RhCoMg$_{4}$La$_{2}$ (Amm2) was studied in r²SCAN, where its La 5d partial density of states at the Fermi level per eV per La atom equals 0.89, its La 4f partial density of states at the Fermi level per eV per La atom equals 0.11, its Co 3d partial density of states at the Fermi level per eV per Co atom equals 0.62 and its Rh 4d partial density of states at the Fermi level per eV per Rh atom equals 0.38.

Ga$_{2}$V$_{2}$Ti (P4/mbm) was studied in r²SCAN, where its Ti 3d partial density of states at the Fermi level per eV per Ti atom equals 0.76, its V 3d partial density of states at the Fermi level per eV per V atom equals 0.69, its Ga 4s partial density of states at the Fermi level per eV per Ga atom equals 0.009 and its Ga 4p partial density of states at the Fermi level per eV per Ga atom equals 0.095.

Ti2Ni-type RhHf$_{2}$ was studied in r²SCAN, where its Hf 5d partial density of states at the Fermi level per eV per Hf atom equals 0.79 and its Rh 4d partial density of states at the Fermi level per eV per Rh atom equals 0.33.

Zr$_{3}$Mg (I4/mmm) was studied in r²SCAN, where its Zr 4d partial density of states at the Fermi level per eV per Zr atom equals 0.81.

Within r²SCAN, Sc6OsTe2 (P-62m) is found to have a Sc 3d partial density of states at the Fermi level per eV per Sc atom of 1.01, an Os 5d partial density of states at the Fermi level per eV per Os atom of 0.53, a Te 5s partial density of states at the Fermi level per eV per Te atom of 0.006 and a Te 5p partial density of states at the Fermi level per eV per Te atom of 0.054.

Within r²SCAN, Al$_{9}$Co$_{2}$Y (P6/mmm) is found to have an Y 4d partial density of states at the Fermi level per eV per Y atom of 0.88, a Co 3d partial density of states at the Fermi level per eV per Co atom of 0.50 and an Al 3p partial density of states at the Fermi level per eV per Al atom of 0.10.

Within r²SCAN, Sn$_{8}$ZnSr$_{4}$ (Pmm2) is found to have a Sr 4d partial density of states at the Fermi level per eV per Sr atom of 0.36, a Zn 3d partial density of states at the Fermi level per eV per Zn atom of 0.010, a Sn 5s partial density of states at the Fermi level per eV per Sn atom of 0.030 and a Sn 5p partial density of states at the Fermi level per eV per Sn atom of 0.45.

Ag$_{2}$Cu$_{2}$La (I4/mmm) was studied in r²SCAN, where its La 5d partial density of states at the Fermi level per eV per La atom equals 0.89, its La 4f partial density of states at the Fermi level per eV per La atom equals 0.097, its Cu 3d partial density of states at the Fermi level per eV per Cu atom equals 0.083 and its Ag 4d partial density of states at the Fermi level per eV per Ag atom equals 0.052.

Within r²SCAN, Os$_{2}$ThSi$_{2}$ (I4/mmm) is found to have a Th 6d partial density of states at the Fermi level per eV per Th atom of 0.52, a Th 5f partial density of states at the Fermi level per eV per Th atom of 0.27, an Os 5d partial density of states at the Fermi level per eV per Os atom of 0.47 and a Si 3p partial density of states at the Fermi level per eV per Si atom of 0.17.

PtPd$_{2}$Ca$_{3}$ (P4/mmm) was studied in r²SCAN, where its Ca 3d partial density of states at the Fermi level per eV per Ca atom equals 0.20, its Pd 4d partial density of states at the Fermi level per eV per Pd atom equals 0.13 and its Pt 5d partial density of states at the Fermi level per eV per Pt atom equals 0.092.

CoBr3 (C2/m) was studied in r2SCAN+U+rVV10, where its Co 3d partial density of states at the Fermi level per eV per Co atom equals 0.37 and its Br 4p partial density of states at the Fermi level per eV per Br atom equals 0.99.

Within r²SCAN, Sn$_{6}$Co$_{3}$Fe$_{2}$Mn (P2/m) is found to have a Mn 3d partial density of states at the Fermi level per eV per Mn atom of 0.26, a Fe 3d partial density of states at the Fermi level per eV per Fe atom of 0.41, a Co 3d partial density of states at the Fermi level per eV per Co atom of 0.68, a Sn 5s partial density of states at the Fermi level per eV per Sn atom of 0.031 and a Sn 5p partial density of states at the Fermi level per eV per Sn atom of 0.21.

Within r²SCAN, Ni6CuZn2 (C2/m) is found to have a Ni 3d partial density of states at the Fermi level per eV per Ni atom of 0.89, a Cu 3d partial density of states at the Fermi level per eV per Cu atom of 0.21 and a Zn 3d partial density of states at the Fermi level per eV per Zn atom of 0.013.

Within r²SCAN, Pd$_{3}$Mg$_{2}$Ba (P6/mmm) is found to have a Ba 5d partial density of states at the Fermi level per eV per Ba atom of 0.52 and a Pd 4d partial density of states at the Fermi level per eV per Pd atom of 0.10.

Within r²SCAN, AlTa$_{4}$C$_{2}$P (P$\bar{6}$m2) is found to have a Ta 5d partial density of states at the Fermi level per eV per Ta atom of 0.53, an Al 3p partial density of states at the Fermi level per eV per Al atom of 0.15, a C 2p partial density of states at the Fermi level per eV per C atom of 0.10 and a P 3p partial density of states at the Fermi level per eV per P atom of 0.098.

Rh$_{3}$La$_{4}$Ge (Pmm2) was studied in r²SCAN, where its La 5d partial density of states at the Fermi level per eV per La atom equals 0.54, its La 4f partial density of states at the Fermi level per eV per La atom equals 0.058, its Rh 4d partial density of states at the Fermi level per eV per Rh atom equals 0.21, its Ge 4s partial density of states at the Fermi level per eV per Ge atom equals 0.009 and its Ge 4p partial density of states at the Fermi level per eV per Ge atom equals 0.43.